Calculated properties

Crystal, Symmetry, Functional, Result
FeIr3, Pmmn, DFT (r2SCAN), maximum spin moment within an atomic sphere 3.14 μB
ordered Sr0.5Ca1.5CuO3, Cm, r2SCAN+U, maximum spin moment within an atomic sphere 0.55 μB; energy change from the most favourable altermagnetic order to the most favourable competing order -84 meV per magnetic atom
TaFe3B2, P6/mmm, DFT (r2SCAN), maximum spin moment within an atomic sphere 1.86 μB
La2CoCu, P4/mmm, DFT (r2SCAN), maximum spin moment within an atomic sphere 1.53 μB
CeNi9Si4, I4/mcm, DFT (r2SCAN), maximum spin moment within an atomic sphere 0.75 μB
Nb2Fe3Rh, P63/mmc, DFT (r2SCAN), maximum spin moment within an atomic sphere 2.71 μB; energy change from the most favourable altermagnetic order to the most favourable competing order -204 meV per magnetic atom
FeThBr6, C2/c, r2SCAN+U+rVV10, maximum spin moment within an atomic sphere 3.65 μB
CrTeS, F-43m, DFT (r2SCAN), maximum spin moment within an atomic sphere 2.46 μB; energy change from the most favourable altermagnetic order to the most favourable competing order -42 meV per magnetic atom